| crystal | space group | method | result |
|---|---|---|---|
| Al₂O₅C | P1̄ | HSE06+D3 | unit cell volume 163.5 Å³; number of atoms in the cell 16 |
| BiZn₃Sr₃Na₃As₂ | Imm2 | r2SCANh+SOC | unit cell volume (24 atoms) 637.0 Å³ |
| pyrochlore Ti₂Lu₂O₇ | - | HSE06 | unit cell volume 998.8 Å³; number of formula units Z 8 |
| ZnSbAs | P3m1 | MS0 | unit cell volume 62.98 Å³; number of atoms in the cell 3 |
| Ta7W | C2/m | r2SCAN | unit cell volume (Z = 2) 284.8 Å³ |
| Ag₇CuRh | Imm2 | PBEsol | unit cell volume (18 atoms) 282.8 Å³; volume per atom 15.71 Å³ |
| Fe₃B | Cmcm | PBE | unit cell volume (Z = 4) 155.8 Å³ |
| PtCuSrGe₂ | I4̄m2 | PBEsol | unit cell volume (Z = 2) 188.7 Å³ |
| ordered Hf₀.₇₅Zr₀.₂₅O₂ | Amm2 | MACE-MPA-0+D3(BJ) (machine-learned potential) | unit cell volume 268.2 Å³; number of atoms in the cell 24; volume per atom 11.18 Å³ |
| HfSeS₂ | Pm | r2SCAN+D4 | unit cell volume 173.3 Å³; number of atoms in the cell 8 |
| fcc Au | - | PBEsol | unit cell volume (4 atoms) 69.09 Å³ |
| AlIn₇P₈ | F4̄3m | LDA | unit cell volume 1547 Å³; number of formula units Z 4 |
| RhHgTlI₆ | P312 | HSE06 | unit cell volume (9 atoms) 365.1 Å³ |
| Au₄Pd | Immm | PET-OMAD-S (machine-learned potential) | unit cell volume 164.0 Å³; number of atoms in the cell 10 |
| Y₂CH₂ | P3̄m1 | r2SCAN | unit cell volume 69.85 Å³; number of formula units Z 1 |
| BiYBr₆ | C2/m | r2SCAN+D4 | unit cell volume 1147 Å³; number of atoms in the cell 32 |
| GaInAuTi | Pmmm | PET-MAD-S 1.6 (machine-learned potential) | unit cell volume (4 atoms) 70.38 Å³ |
| CaAg3Si | I4mm | PET-OMat-S (machine-learned potential) | unit cell volume (Z = 2) 211.6 Å³; volume per atom 21.16 Å³ |
| RhLa | Fm3̄m | PBE | unit cell volume 200.6 Å³; number of atoms in the cell 8 |
| Na3BiSe4 | I-43m | r2SCAN | unit cell volume 428.7 Å³; number of atoms in the cell 16 |
| Al₅GaP₅As | Cm | HSE06 | unit cell volume 501.4 Å³; number of atoms in the cell 24 |
| PuBr₂Cl₂ | Cmmm | r2SCAN+D4 | unit cell volume (Z = 2) 321.7 Å³; volume per atom 32.17 Å³ |
| NiNbGe | Pnma | r2SCAN | unit cell volume 169.6 Å³; number of atoms in the cell 12 |
| CoB₂O₄ | C2/c | r2SCAN | unit cell volume (28 atoms) 219.2 Å³ |
| wurtzite ZnSe | P6₃mc | Stillinger-Weber (force field) | unit cell volume 91.09 Å³; number of atoms in the cell 4 |
| Rh₆SrSi₄ | P6̄m2 | r2SCAN | unit cell volume 161.7 Å³; number of atoms in the cell 11 |
| antifluorite K₂Se | Fm3̄m | PBE | unit cell volume 464.3 Å³; number of formula units Z 4 |
| ordered Ba₀.₅Sr₀.₅TiO₃ | Pmm2 | r2SCAN | unit cell volume (10 atoms) 124.7 Å³ |
| AlInSr₂S₅ | Cmc2₁ | r2SCAN | unit cell volume (Z = 4) 840.2 Å³ |
| TiHfPb₂O₆ | P4/mmm | PBE | unit cell volume 135.2 Å³; number of formula units Z 1 |
| MoRu3Si2 | P4/mmm | PET-OMAD-S (machine-learned potential) | unit cell volume (Z = 1) 77.62 Å³ |
| ordered CdS₀.₅Se₀.₂₅Te₀.₂₅ | Pmm2 | rev-vdW-DF2 | unit cell volume 197.8 Å³; number of atoms in the cell 8; volume per atom 24.73 Å³ |